[r2SCAN+U] Ni3VO4(AsO4) (C2/m): elastic modulus c11 = 264 GPa, elastic modulus c12 = 93.7 GPa, elastic modulus c13 = 98.9 GPa, elastic modulus c22 = 234 GPa, elastic modulus c23 = 98.9 GPa, elastic modulus c33 = 242 GPa
[r²SCAN] Au4Zn3Ga (I4/mmm): minimum gold–zinc bond distance d_min = 2.72 Å, minimum gold–gallium bond distance d_min = 2.75 Å